Within DFT-r2SCAN, triclinic LuWO₄Cl (space group P1̄) is found to have a main component Vzz of the EFG tensor at Cl of 4.37 ×10²¹ V/m², an EFG asymmetry parameter η at the Cl site of 0.78, a modulus of the chlorine nuclear quadrupole coupling e²Qq/h of 8.64 MHz and a Cl NQR frequency ν_NQR (highest line) of 4.74 MHz.

Within DFT-r2SCAN, K3Ge2Nb3O13 (space group P-62m) is found to have a modulus of the niobium nuclear quadrupole coupling e²Qq/h of 45.7 MHz and a Nb NQR frequency ν_NQR (highest line) of 7.60 MHz.

Within r²SCAN+rVV10, orthorhombic Rb₃InSb₂ (space group Ibam) is found to have a modulus of the antimony nuclear quadrupole coupling e²Qq/h of 336 MHz and a Sb NQR frequency ν_NQR (highest line) of 100 MHz.

AsAlNSb (space group P3m1) (on the lattice of InAlNSb) was studied in DFT-HSE06 (remark: doubtful), where its average vF equals 9.770 10⁵ m/s.

triclinic ZnInAlTe₂Se₂ (space group P1) was studied in r²SCAN+rVV10, where its formation energy relative to the convex hull equals 53 meV atom⁻¹, its atomization energy per atom equals 3.31 eV atom⁻¹, its calculated density equals 5.17 g cm⁻³ and its E_form (SOC) equals -0.667 eV atom⁻¹.

orthorhombic Y₅Si₄ (space group Pnma) was studied in DFT-r2SCAN, where its Si–Si nearest-neighbor distance equals 2.46 angstrom and its dNN(Y–Si) equals 2.87 angstrom.

Within DFT-r2SCAN, the neutral point defect V_Sc in monoclinic YSc₃O₆ (space group P2₁/m) (site 2e at 0.45 0.25 0.33, Sc-rich) is found to have an unrelaxed E_form of 15.46 eV.

Within DFT-r2SCAN, the (310) surface of Y5GaS4 (space group I4/m) is found to have a surface formation energy of 0.8 J/m2.

monoclinic Al₃PtCu₄ (space group P2/m) was studied in DFT-r2SCAN, where its enthalpy of formation equals -0.3 eV atom⁻¹.

The C_O–Li_Ga pair in beta-gallium(III) oxide (space group C2/m) was studied in DFT-r2SCAN (remark: C_O–Li_Ga(+4) has rearranged away from the named sites), where its binding energy Eb (isolated defects minus complex) for C_O•••• + Li_Ga× -> (C_O-Li_Ga)•••• equals 6.77 eV.

monoclinic RbK₂PuF₆ (space group P2₁/c) was studied in r²SCAN+U, where its modulus of the potassium nuclear quadrupole coupling e²Qq/h equals 2.71 MHz and its K NQR frequency ν_NQR (highest line) equals 1.50 MHz.

rhombohedral RaGeF₆ (space group R3̄) was studied in DFT-r2SCAN, where its CBM effective mass equals 0.54 m_e.

RbIrHCl6 (space group Pm) was studied in r²SCAN+rVV10 shifted to the HSE06 gap, where its refractive index along the b axis at 589 nm equals 2.16, its n (λ = 589 nm, E at 55° to c) equals 2.23 and its real part of the refractive index at 589 nm with the electric field 33° off the a axis equals 1.81.

monoclinic C₇H₇ClCuNO (space group P2₁/c) was studied in r²SCAN+rVV10, where its electron effective mass for density of states calculations equals 7.7 m_e, its NC (300 K) equals 5.4e+20 cm⁻³, its CB1–CB2 separation equals 0.00 eV, its hole mass equals 15 m_e, its hole DOS effective mass equals 13 m_e and its valence-band effective DOS at room temperature equals 1.2e+21 cm⁻³.

orthorhombic BaMgSe₂ (space group Cmcm) (on the lattice of BaMgS2) was studied in evGW0@r²SCAN, where its calculated band gap equals 3.0 eV.

Within OFR2, cubic Pd₂In (space group Fd3̄m) is found to have a DOS within ~0.2 eV of EF of 0.713 states/eV per atom.

hexagonal FeTa₃S₆ (space group P6₃22) was studied in DFT-r2SCAN, where its dNN(Fe–S) equals 2.45 angstrom and its dNN(Ta–S) equals 2.47 angstrom.

Within SevenNet-l3i5 (machine-learned potential), rhombohedral CrPb₃SeTe₃ (space group R3m) (remark: without LO-TO splitting) is found to have a top zone-centre optical mode of 156 cm-1.

tetragonal Fe₃Rh₄Sn (space group P4/mmm) was studied in r²SCAN with spin–orbit coupling, where its magnetocrystalline anisotropy energy per unit volume equals -1.22 MJ/m³, its magnetocrystalline anisotropy energy equals -0.29 meV per magnetic atom and its net spin magnetization equals 0.40 T.

Within r²SCAN+rVV10 with HSE06 band edges, the point defect N_S in wurtz-kesterite Ag₂CdSnS₄ (site 2a at 0.86 0.18 0.5) is found to have a no-phonon line energy for hole trapping by the defect in charge state -1 of 0.86 eV, a Franck–Condon shift for hole capture at charge -1 of 0.21 eV, a mean energy of the phonons coupled to hole capture by a centre of charge -1 of 36 meV, a lower bound on the HR factor for hole capture at charge -1 of 5.8, a classical energy barrier for hole capture by multiphonon emission at charge -1 of 0.50 eV and a luminescence peak if a centre of charge -1 captures a hole radiatively of 0.65 eV.

tetragonal Ir₃CuAl₄ (space group I4/mmm) (I4/mmm order with 50% unlike pairs) was studied in DFT-PBEsol, where its enthalpy of formation equals -0.8 eV atom⁻¹.

orthorhombic Ba₇Ga₄As₉ (space group Pmmn) was studied in r²SCAN+rVV10, where its dNN(Ga–As) equals 2.42 angstrom and its dNN(Ba–As) equals 3.08 angstrom.

The (110) surface of GaAlN2 (space group Pmc21) (ending in GaAlN2 over GaAlN2, from the bulk band edges) was studied in DFT-HSE06, where its surface ionization potential equals 6.6 eV.

Within DFT-r2SCAN, monoclinic LaCu₂In₂ (space group C2/m) is found to have a V/N of 22 Å^3/atom.